Simulation summary

N in place of Si at the interface of Al(001) on Si(001), 1.69×10¹⁴ per cm²
functional: r²SCAN
remark: another sort of site lies lower; a lone dopant may differ; an idealized interface; this method failed its lab check
shift of the electron barrier (doped less clean): -0.20 eV

ordered Ca3BiAs0.5P0.5 (P2_1/c, #14), at 300 K
functional: r2SCAN+rVV10
lattice thermal conductivity (a): 0.83 W/(m K)
lattice thermal conductivity (b): 0.89 W/(m K)
lattice thermal conductivity (c): 0.92 W/(m K)

Ti5VPt2 (P-4m2)
functional: r²SCAN
nearest neighbours (Ti–Ti): 2.48 Å
nearest neighbours (Ti–V): 2.50 Å
nearest neighbours (Ti–Pt): 2.78 Å

defect chalcopyrite zinc selenogallate (I-4, #82), conduction electrons
functional: HSE06 + SOC
highest power factor over relaxation time (with a coefficient of at least 100 microvolt per K, 300 K): 1.7 ×10¹⁰ W/(m K² s)
highest power factor over relaxation time (with a coefficient of at least 100 microvolt per K, 600 K): 4.5 ×10¹⁰ W/(m K² s)
highest power factor over relaxation time (with a coefficient of at least 100 microvolt per K, 900 K): 12 ×10¹⁰ W/(m K² s)

ZnCaSr2 (P4/mmm, #123)
functional: r²SCAN
calculated band gap: 0.0 eV

ZrPtSn (F-43m)
functional: r²SCAN
lattice thermal conductivity along a at 300 K by the Boltzmann equation in r2SCAN: 16.51 W/(m K)
lattice thermal conductivity along b at 300 K by the Boltzmann equation in r2SCAN: 16.51 W/(m K)
lattice thermal conductivity along c at 300 K by the Boltzmann equation in r2SCAN: 16.51 W/(m K)
free path beyond which half of the heat is carried at 300 K by the Boltzmann equation in r2SCAN: 61.8 nm
mean lattice thermal conductivity with one isotope of each element at 300 K by the Boltzmann equation in r2SCAN: 17.39 W/(m K)
share of the heat-carrying phonons' scattering that is by four-phonon collisions in r2SCAN at 300 K: 5.24 %

Al8YLa3(0001) (P3m1, #156), outermost layer Al, subsurface La
functional: r²SCAN
work function: 3.0 eV

Pd5P2 (C2/c, #15)
functional: r²SCAN
formation energy: -0.5 eV per atom

AlHfRh2 (I4/mmm, #139)
functional: r²SCAN
permittivity at 633 nm (ε1): 6.0
permittivity at 633 nm (ε2): 19

Ir9ZrHf2 (P4/mmm, #123)
functional: r²SCAN
bulk modulus: 297 GPa

Ca–CdS(000-1) interface
functional: r²SCAN
interface energy: -4.98 J/m²

Nb4CN (C2/m)
functional: r²SCAN
nearest neighbours (Nb–C): 2.18 Å
nearest neighbours (Nb–N): 2.18 Å

PmCmV2O8 (I-4m2, #119)
functional: r²SCAN
electron mass (in the ab plane): 1.2 m_e
electron mass (along c): 0.92 m_e

Au2Pt2Mg7 (Imm2, #44)
functional: r²SCAN
colour CIELAB (L*): 86
colour CIELAB (a*): 3
colour CIELAB (b*): 1
colour CIELAB (C*): 3

YGe(001) (I4_1/amd, #141), outermost layer Y, subsurface Ge
functional: r²SCAN
work function: 2.5 eV

Os2CeB2 (Fddd, #70)
functional: r²SCAN
mean interband ε2 from 800 to 2500 nm: 26

Ge2PoO6 (P-31m, #162)
functional: r2SCAN shifted to the HSE06 gap + SOC
refractive index at 589 nm (across c): 2.44
refractive index at 589 nm (along c): 2.50

terbium tetraboride (P4/mbm, #127)
functional: r²SCAN
nearest neighbours (B–B): 1.64 Å
nearest neighbours (Tb–B): 2.73 Å

GdRh2B2C (I4/mmm)
functional: r²SCAN
absorption of a small sphere in water (400 to 700 nm): 15 μm²/μm³
absorption of a small sphere in water (700 to 1350 nm): 6.5 μm²/μm³

ordered Cs1.5Rb0.5SeO3 (P-3m1, #164)
functional: r2SCAN+rVV10
volume: 23 Å³ per atom

Ni2ScYB2C2 (P4mm, #99)
functional: r²SCAN
mean interband ε2 from 800 to 2500 nm: 21

Ba2Cu2Cd2S5 (C2/m), Cd on Ba's site
functional: r2SCAN with HSE06 band edges
transition level above valence band (+1/0): 0.19 eV
transition level below conduction band (+1/0): 2.00 eV
transition level above valence band (0/-1): 1.63 eV
transition level below conduction band (0/-1): 0.56 eV
transition level above valence band (-1/-2): 1.83 eV
transition level below conduction band (-1/-2): 0.37 eV

Cd4Mg2TeSSe4 (C2/m, #12), -2.25% biaxial strain in the (001) plane, other dimensions held
functional: r²SCAN
lowest optical phonon at the zone centre (negative if imaginary): 41.31 cm⁻¹

Zn2Al7 (P-31m)
functional: r²SCAN
shear modulus: 35.6 GPa
Young's modulus: 94.5 GPa
Poisson ratio: 0.33
density: 3.76 g/cm³
hydrostatic bulk modulus: 91.4 GPa
universal anisotropy index: 0.09

Zn2CdK2O4 (C2/m, #12)
functional: r²SCAN
electrons per atom (filled shells, O 2p): 5.3
band centre from the valence band top (filled shells, O 2p): -2.25 eV

InPd4Mn (C2/m, #12)
functional: r²SCAN
resistivity times mean free path along worst axis: 21.1 ×10⁻¹⁶ Ω m²

zinc(II) bromide (I4_1/acd, #142), point defect Se_Br, site 32g at 0.01 -0.0 0.88
functional: r2SCAN+rVV10 with HSE06 band edges
transition level above valence band (+1/0): 0.86 eV
transition level below conduction band (+1/0): 3.65 eV
transition level above valence band (0/-1): 2.37 eV
transition level below conduction band (0/-1): 2.15 eV

Ru2ZnBa3O9 (P6_3/mmc, #194)
functional: r2SCAN and HSE06
strongest infrared line: 631 cm-1
strongest infrared line's intensity: 3429 km/mol
total infrared intensity: 12828 km/mol
highest polar longitudinal frequency: 720 cm-1

W2MgBa3O9 (C2, #5)
functional: r2SCAN+U
sizes of spin moments (with spin-orbit coupling, W): 0.38 μB

molybdic oxide-II (P2_1/m, #11), point defect Cl_O, site 2e at 0.23 0.25 0.45
functional: r2SCAN+rVV10 with HSE06 band edges
remark: further charges may be stable
zero phonon line (hole capture at charge 0): 2.15 eV
relaxation energy (hole capture at charge 0): 0.60 eV
mean phonon energy (hole capture at charge 0): 82 meV
lower bound on the Huang Rhys factor (hole capture at charge 0): 7.3
classical barrier to nonradiative capture (hole capture at charge 0): 1.00 eV
emission peak if radiative (hole capture at charge 0): 1.55 eV

Y8Ge3CTe4 (R-3m, #166)
functional: r2SCAN+rVV10
interband ε2 (0.5 eV): 15
interband ε2 (0.75 eV): 9.7
interband ε2 (1 eV): 11
interband ε2 (1.25 eV): 11
interband ε2 (1.5 eV): 12
interband ε2 (2 eV): 10

ScYCaO4 (Pnma, #62)
functional: HSE06
calculated band gap: 5.0 eV